monoclinic C4H10N4Si (P2_1) was studied in r2SCAN+rVV10, where its Si 3p orbital occupancy per atom equals 1.7, its mean energy of the filled silicon 3p states measured from the valence band edge equals -3.74 eV, its C 2p orbital occupancy per atom equals 3.4, its mean energy of the filled carbon 2p states measured from the valence band edge equals -2.62 eV, its N 2p orbital occupancy per atom equals 3.4 and its mean energy of the filled nitrogen 2p states measured from the valence band edge equals -3.26 eV.